compound  symmetry  theory  C11 [GPa]  C12 [GPa]  C13 [GPa]  C33 [GPa]  C44 [GPa]  C66 [GPa]
MnF4  I41/a  r²SCAN+U  120  16.9  19.4  16.3  17.5  19.5